Simulation summary

CaLiCsF4 (P4/mmm, #123); PET-OMat-S (machine-learned potential); unit cell volume (7 atoms): 148.9 Å³
MgB (R-3m); PET-OMat-S (machine-learned potential); unit cell volume (hexagonal axes, 12 atoms): 151.8 Å³
U9N8 (C2/m, #12); r2SCAN; unit cell volume: 521.6 Å³; number of atoms in the cell: 34
MnCo5Ga4 (P4/mmm); HSEsol (remark: doubtful); unit cell volume (Z = 1): 117.4 Å³; volume per atom: 11.74 Å³
Ag2SiF6 (Fm-3m, #225); MS2; unit cell volume: 454.9 Å³; number of formula units Z: 4
LuAsO4 (P4/nbm); SevenNet-l3i5 (machine-learned potential); unit cell volume (Z = 2): 136.1 Å³
NiOsO4H (P2_1, #4); r2SCAN+U; unit cell volume: 129.5 Å³; number of atoms in the cell: 14; volume per atom: 9.250 Å³
cementite-type Pd3Si; r2SCAN; unit cell volume (Z = 4): 232.2 Å³
AuCuLi2O4 (P-1, #2); r2SCAN; unit cell volume (Z = 1): 85.20 Å³
BiSc2O2 (I4/mmm, #139); LDA; unit cell volume (10 atoms): 162.1 Å³; volume per atom: 16.21 Å³
MgHgCd2Te4 (P1, #1); r2SCAN; unit cell volume: 279.5 Å³; number of atoms in the cell: 8; volume per atom: 34.93 Å³
Al2B4N5P (R3, #146); N12; unit cell volume (hexagonal axes): 307.1 Å³; number of atoms in the cell: 36; volume per atom: 8.531 Å³
Al3AsSb2 (P3m1, #156); PBEsol; unit cell volume: 162.8 Å³; number of atoms in the cell: 6
Fe5As4 (Imm2, #44); r2SCAN; unit cell volume: 263.9 Å³; number of atoms in the cell: 18
PbBi2SnO6 (R3); HSE06; unit cell volume (hexagonal axes): 484.7 Å³; number of atoms in the cell: 30
TaTiYO6 (Pna2_1, #33); r2SCAN; unit cell volume (Z = 4): 421.6 Å³